Fe2CN (space group P-42m)
functional: r2SCAN meta-GGA
magnetic moment: 0.00 μB per formula unit

Ti2CH (space group R-3m)
functional: r2SCAN meta-GGA
total spin moment: 0.00 μB per formula unit

MgCd (space group Pmma)
functional: r2SCAN meta-GGA
total magnetic moment per formula unit: 0.00 μB

triclinic Ti₃Hf₇O₂₀ (space group P-1)
functional: HSE06 hybrid DFT
total spin moment: 0.00 μB per formula unit

monoclinic RhPoBr (space group C2/m)
functional: r²SCAN+rVV10
net moment: 0.00 μB/formula unit

tetragonal Co₂OF₂ (space group I4/mmm)
functional: r2SCAN meta-GGA
net moment per formula unit: 0.00 μB

cubic InZn₃Co₈Mn₄ (space group Pm-3m)
functional: DFT-LDA
remark: another spin order may be lower
net magnetic moment: 13.84 μB/formula unit

trigonal CdCe₆Si₂S₁₄ (space group P3)
functional: r2SCAN meta-GGA
total magnetic moment per formula unit: 6.00 μB